DFT results

According to r2SCAN, hexagonal Ti-Ni-Pd compound Ti₃Ni₃Pd (space group P6₃/m) has an abs. cross section per particle volume (small sphere in water, 400–700 nm) of 9.8 μm²/μm³ and an abs. cross section per particle volume (small sphere in water, 700–1350 nm) of 4.0 μm²/μm³.
At the r²SCAN+rVV10 level, monoclinic platinum tin bismuth selenide (PtSn₂Bi₂Se₂) (space group C2/m) shows a modulus of rigidity of 14.6 GPa, an E-modulus of 38.5 GPa, a Poisson's ratio σ of 0.32, a volumetric mass density of 8.85 g/cm^3, a hydrostatic bulk modulus of 33.8 GPa and an AU of 2.3.
At the r²SCAN+rVV10 with HSE06 band edges level, a Hᵢ center in tetragonal mercury cadmium telluride (HgCd₃Te₄) (space group I-42m) shows an E(+/-) - E_VBM of 1.04 eV and an E_CBM - E(+/-) of 0.11 eV.
According to r2SCAN, tetragonal scandium rhodium oxide (Sc₃RhO) (space group I4/mcm) has an interband part of Im ε(ω) at a photon energy of 0.5 eV of 56, an interband part of Im ε(ω) at a photon energy of 0.75 eV of 30, an interband part of Im ε(ω) at a photon energy of 1 eV of 17, an interband part of Im ε(ω) at a photon energy of 1.25 eV of 13, an interband part of Im ε(ω) at a photon energy of 1.5 eV of 12 and an interband part of Im ε(ω) at a photon energy of 2 eV of 10.